DFT results

Crystal	Space group	Theory	Result
SrSi4O9	P-6c2	rigid-ion Morse (force field)	c44 4.63 GPa; highest zone-center phonon frequency of the computed cell 1052 cm^-1; isotropic Poisson ratio (VRH) 0.396; polycrystalline longitudinal elastic wave velocity vl 6.961 km s⁻¹; transverse wave speed cT in a polycrystalline solid 2.888 km s⁻¹; ΘD (elastic) 417.5 K
HfAlC2	P4/mmm	PET-MAD-S 1.6 (machine-learned potential)	c44 141.1 GPa; isotropic Poisson ratio (VRH) 0.256; polycrystalline longitudinal elastic wave velocity vl 7.069 km s⁻¹; transverse wave speed cT in a polycrystalline solid 4.046 km s⁻¹; ΘD (elastic) 598.4 K
MoPt3Si5	P3m1	PET-OMat-S (machine-learned potential)	c44 21.22 GPa; isotropic Poisson ratio (VRH) 0.424; polycrystalline longitudinal elastic wave velocity vl 4.479 km s⁻¹; transverse wave speed cT in a polycrystalline solid 1.623 km s⁻¹; ΘD (elastic) 215.2 K
NbV3CN3	P3m1	GGA-PBEsol	c44 209.4 GPa; isotropic Poisson ratio (VRH) 0.233; polycrystalline longitudinal elastic wave velocity vl 9.514 km s⁻¹; transverse wave speed cT in a polycrystalline solid 5.612 km s⁻¹; ΘD (elastic) 886.5 K